First-principles data

[DFT (PBEsol)] Zn2AgMn3 in Cmmm, #65 (remark: another spin order may be lower): total magnetic moment = 9.62 μB/formula unit
[optB88-vdW] NiPt6Mn2 in Fmmm, #69 (remark: not the ground state): total magnetic moment = 8.37 μB/formula unit
[r2SCAN+rVV10] GdRbP2Se6 in P2_1, #4: total magnetic moment = 7.0 μB/formula unit
[rMS-RPBEl] LaCr2P2 in I4/mmm (remark: other calculations of this phase find no net moment): total magnetic moment = 2.25 μB/formula unit
[r2SCAN+U+rVV10] MoO5P in P4/n, #85: total magnetic moment = 1.00 μB/formula unit
[optB88-vdW] huebnerite WMnO4 (remark: in its own antiferromagnetic order): total magnetic moment = 0.00 μB/formula unit
[r2SCAN+rVV10] ScRbS2 in P6_3/mmc, #194: total magnetic moment = 0.00 μB/formula unit
[HSE06 hybrid DFT] NbRbO3 in Pm-3m, #221: total magnetic moment = 0.00 μB/formula unit
[r2SCANh] Sc2MoO6 in P42/mnm: total magnetic moment = 0.00 μB/formula unit
[HSEsol] AcCs2Br5 in Pnma, #62: total magnetic moment = 0.00 μB/formula unit
[DFT (PBEsol)] Sr2PbAs2O8 in R-3m, #166: total magnetic moment = 0.00 μB/formula unit
[r2SCAN meta-GGA] Al10Mg3Gd12Si6O48 in P1, #1 (remark: the magnetic order is undecided): total magnetic moment = 0.00 μB/formula unit
[r2SCAN meta-GGA] WTaU2N6 in C2/m, #12: total magnetic moment = 0.00 μB/formula unit
[r2SCAN meta-GGA] Ta2ZrGe3 in P1, #1: total magnetic moment = 0.00 μB/formula unit
[r2SCAN meta-GGA] Be2B4C5 in I-4m2, #119: total magnetic moment = 0.00 μB/formula unit
[r2SCAN meta-GGA] AlCuO2 in I-4m2, #119: total magnetic moment = 0.00 μB/formula unit
[DFT (PBEsol)] DyAgCu4 in I-4m2 (remark: another spin order may be lower): total magnetic moment = 4.86 μB/formula unit
[DFT (PBE)] Ta2Ge in Pnma, #62: total magnetic moment = 0.00 μB/formula unit
[HSE06 hybrid DFT] NbV3O8 in Cm: total magnetic moment = 0.00 μB/formula unit
[HSE06 hybrid DFT] Al(CO3)(OH)·H2O in Cc, #9: total magnetic moment = 0.00 μB/formula unit
[r2SCAN meta-GGA] Zn5TmLi3 in P-3m1, #164 (remark: 4f moments left out): total magnetic moment = 0.00 μB/formula unit
[r2SCAN meta-GGA] LaLi3SbP in P2/m, #10: total magnetic moment = 0.00 μB/formula unit
[r2SCAN meta-GGA] CaO2 in P2_1/c, #14: total magnetic moment = 0.00 μB/formula unit
[r2SCAN+rVV10] ScAlO3 in R-3: total magnetic moment = 0.00 μB/formula unit
[r2SCAN meta-GGA] CuPd2V in I4/mmm, #139: total magnetic moment = 0.00 μB/formula unit
[r2SCAN+rVV10] KPtGa4Ge2 in P4/mmm: total magnetic moment = 0.00 μB/formula unit
[r2SCAN meta-GGA] ScMnCo4 in F-43m: total magnetic moment = 9.90 μB/formula unit
[r2SCAN+U] V8Mn3K2O17 in P1, #1 (remark: the magnetic order is undecided): total magnetic moment = 0.00 μB/formula unit
[r2SCAN+rVV10] Cs5Tl2Br12 in P-1: total magnetic moment = 1.00 μB/formula unit
[HSE06 hybrid DFT] Ni7PtCoMn3 in Pmm2, #25 (remark: another spin order may be lower): total magnetic moment = 18.62 μB/formula unit
[r2SCAN+U+rVV10] PbInVCl6 in P312: total magnetic moment = 2.00 μB/formula unit
[HSEsol] PaRbS3 in Cmcm, #63: total magnetic moment = 0.00 μB/formula unit